Simulation summary

compound, space group, theory, result
monoclinic La4Ti9Si4O30, No. 12, r²SCAN+U, number of electrons in occupied 5d states per La atom 1.1; band center ε_5d − E_F of occupied La states -5.96 eV; number of electrons in occupied 4f states per La atom 0.2; band center ε_4f − E_F of occupied La states -4.94 eV; number of electrons in occupied 3d states per Ti atom 2.0; band center ε_3d − E_F of occupied Ti states -5.21 eV
rhombohedral BiSbSeBr, No. 166, r²SCAN+rVV10, number of electrons in occupied 6s states per Bi atom 2.0; Bi 6s-band center vs. VBM (occupied states) -11.23 eV; number of electrons in occupied 6p states per Bi atom 2.3; number of electrons in occupied 5s states per Sb atom 1.8; Sb 5s-band center vs. VBM (occupied states) -8.38 eV; number of electrons in occupied 5p states per Sb atom 3.1
TiNbPdZn, P4mm, r²SCAN, number of electrons in occupied 3d states per Zn atom 10; band center ε_3d − E_F of occupied Zn states -7.38 eV
PbMnO3, C2/c, r²SCAN+U, number of electrons in occupied 6s states per Pb atom 1.9; Pb 6s-band center vs. VBM (occupied states) -5.48 eV; number of electrons in occupied 6p states per Pb atom 0.8; Pb 6p-band center vs. VBM (occupied states) -3.52 eV; number of electrons in occupied 3d states per Mn atom 4.8; Mn 3d-band center vs. VBM (occupied states) -4.30 eV
trigonal KTb(SeO4)2, No. 147, r²SCAN, number of electrons in occupied 3p states per K atom 6.0; K 3p-band center vs. VBM (occupied states) -10.72 eV; number of electrons in occupied 5d states per Tb atom 1.2; Tb 5d-band center vs. VBM (occupied states) -3.23 eV; number of electrons in occupied 4p states per Se atom 1.4; Se 4p-band center vs. VBM (occupied states) -5.12 eV
orthorhombic SrCa4Rh2, No. 46, r²SCAN, number of electrons in occupied 4d states per Rh atom 9.1; band center ε_4d − E_F of occupied Rh states -1.66 eV
trigonal Sr3Mn2AlO9, No. 164, r²SCAN+U, number of electrons in occupied 3d states per Mn atom 4.8; band center ε_3d − E_F of occupied Mn states -4.05 eV; number of electrons in occupied 3p states per Al atom 0.6; band center ε_3p − E_F of occupied Al states -4.16 eV; number of electrons in occupied 2p states per O atom 5.1; band center ε_2p − E_F of occupied O states -2.33 eV
KNaZrF6, P-31c, r²SCAN, number of electrons in occupied 3p states per K atom 6.0; K 3p-band center vs. VBM (occupied states) -8.48 eV; number of electrons in occupied 4d states per Zr atom 1.5; Zr 4d-band center vs. VBM (occupied states) -1.85 eV; number of electrons in occupied 2p states per F atom 5.6; F 2p-band center vs. VBM (occupied states) -0.80 eV
cubic PtGeS, No. 198, r²SCAN, number of electrons in occupied 5d states per Pt atom 8.7; Pt 5d-band center vs. VBM (occupied states) -3.58 eV; number of electrons in occupied 4s states per Ge atom 1.5; Ge 4s-band center vs. VBM (occupied states) -8.22 eV; number of electrons in occupied 4p states per Ge atom 2.5; Ge 4p-band center vs. VBM (occupied states) -3.48 eV
Sr2AlH7, C2/c, r²SCAN, number of electrons in occupied 3p states per Al atom 2.3; Al 3p-band center vs. VBM (occupied states) -3.09 eV; number of electrons in occupied 1s states per H atom 1.4; H 1s-band center vs. VBM (occupied states) -2.08 eV
triclinic C12H18Cd3N12O2S4, No. 2, r²SCAN+rVV10, number of electrons in occupied 2p states per N atom 3.3; N 2p-band center vs. VBM (occupied states) -5.01 eV; number of electrons in occupied 1s states per H atom 0.6; H 1s-band center vs. VBM (occupied states) -6.32 eV; number of electrons in occupied 3p states per S atom 4.5; S 3p-band center vs. VBM (occupied states) -1.88 eV
ScCrNbO6, P-31c, r²SCAN+U, number of electrons in occupied 3d states per Sc atom 1.1; Sc 3d-band center vs. VBM (occupied states) -3.42 eV; number of electrons in occupied 3d states per Cr atom 3.9; Cr 3d-band center vs. VBM (occupied states) -3.16 eV; number of electrons in occupied 4d states per Nb atom 2.5; Nb 4d-band center vs. VBM (occupied states) -4.38 eV
tetragonal PrRhIn5, No. 123, r²SCAN, number of electrons in occupied 5d states per Pr atom 2.6; band center ε_5d − E_F of occupied Pr states -2.39 eV; number of electrons in occupied 4d states per Rh atom 8.5; band center ε_4d − E_F of occupied Rh states -2.52 eV; number of electrons in occupied 5s states per In atom 1.1; band center ε_5s − E_F of occupied In states -5.79 eV
Tl4GaI5, I4, r²SCAN+rVV10, number of electrons in occupied 6s states per Tl atom 2.0; Tl 6s-band center vs. VBM (occupied states) -4.41 eV; number of electrons in occupied 6p states per Tl atom 1.0; number of electrons in occupied 4s states per Ga atom 2.0; Ga 4s-band center vs. VBM (occupied states) -3.59 eV; number of electrons in occupied 4p states per Ga atom 1.0
orthorhombic BaAl4O7, No. 62, r²SCAN, number of electrons in occupied 5p states per Ba atom 5.9; Ba 5p-band center vs. VBM (occupied states) -10.59 eV; number of electrons in occupied 3p states per Al atom 0.7; Al 3p-band center vs. VBM (occupied states) -3.61 eV; number of electrons in occupied 2p states per O atom 5.3; O 2p-band center vs. VBM (occupied states) -2.61 eV
orthorhombic Sr2UN3, No. 70, r²SCAN, number of electrons in occupied 6d states per U atom 1.9; U 6d-band center vs. VBM (occupied states) -3.01 eV; number of electrons in occupied 5f states per U atom 2.7; U 5f-band center vs. VBM (occupied states) -1.25 eV; number of electrons in occupied 2p states per N atom 4.2; N 2p-band center vs. VBM (occupied states) -2.32 eV
orthorhombic Na2SiAs2, No. 72, r²SCAN, number of electrons in occupied 3p states per Si atom 2.5; number of electrons in occupied 4s states per As atom 1.7; As 4s-band center vs. VBM (occupied states) -10.15 eV; number of electrons in occupied 4p states per As atom 4.1; As 4p-band center vs. VBM (occupied states) -2.24 eV
orthorhombic Sr2CuGe2Si, No. 69, r²SCAN, number of electrons in occupied 3p states per Si atom 3.4; band center ε_3p − E_F of occupied Si states -2.68 eV
monoclinic Rb3CePu2O9, No. 8, r²SCAN+U, number of electrons in occupied 6d states per Pu atom 1.6; Pu 6d-band center vs. VBM (occupied states) -3.35 eV; number of electrons in occupied 5f states per Pu atom 4.8; Pu 5f-band center vs. VBM (occupied states) -1.78 eV; number of electrons in occupied 2p states per O atom 4.6; O 2p-band center vs. VBM (occupied states) -2.32 eV
monoclinic RhSiTe, No. 14, r²SCAN, number of electrons in occupied 4d states per Rh atom 8.4; Rh 4d-band center vs. VBM (occupied states) -2.98 eV; number of electrons in occupied 3p states per Si atom 2.5; Si 3p-band center vs. VBM (occupied states) -3.28 eV; number of electrons in occupied 5s states per Te atom 1.8; Te 5s-band center vs. VBM (occupied states) -11.65 eV
tetragonal Co2ZnAl, No. 123, r²SCAN, number of electrons in occupied 3d states per Co atom 8.1; band center ε_3d − E_F of occupied Co states -1.62 eV; number of electrons in occupied 3d states per Zn atom 9.9; band center ε_3d − E_F of occupied Zn states -7.16 eV; number of electrons in occupied 3p states per Al atom 2.5; band center ε_3p − E_F of occupied Al states -4.08 eV
rhombohedral Y2NiTe, No. 160, r²SCAN+rVV10, number of electrons in occupied 4d states per Y atom 2.1; band center ε_4d − E_F of occupied Y states -2.32 eV; number of electrons in occupied 3d states per Ni atom 8.9; band center ε_3d − E_F of occupied Ni states -1.98 eV; number of electrons in occupied 5s states per Te atom 1.7; band center ε_5s − E_F of occupied Te states -11.90 eV
monoclinic K3LiNp2S6, No. 12, r²SCAN+rVV10, number of electrons in occupied 3p states per K atom 6.0; K 3p-band center vs. VBM (occupied states) -13.21 eV; number of electrons in occupied 6d states per Np atom 2.3; number of electrons in occupied 5f states per Np atom 3.9; Np 5f-band center vs. VBM (occupied states) -0.69 eV; number of electrons in occupied 3p states per S atom 4.8
orthorhombic CaZnAl, No. 62, r²SCAN, number of electrons in occupied 3d states per Zn atom 10; band center ε_3d − E_F of occupied Zn states -7.36 eV; number of electrons in occupied 3p states per Al atom 3.3; band center ε_3p − E_F of occupied Al states -2.01 eV